Simulation summary

LiFe₆PdN₂ (space group P4/mmm) by DFT (r2SCAN) → cell volume V 111.0 Å³, number of formula units Z 1
Sr₁₆OsV₇O₃₂ (space group Pmmm) by r2SCAN+U → cell volume V (56 atoms) 745.4 Å³
HfAgCu (space group I4mm) by DFT (r2SCAN) → cell volume V 99.82 Å³, number of atoms in the cell 6
K₂HgSiSSe₃ (space group Cm) by MACE-MPA-0 (machine-learned potential) → cell volume V 488.7 Å³, number of atoms in the cell 16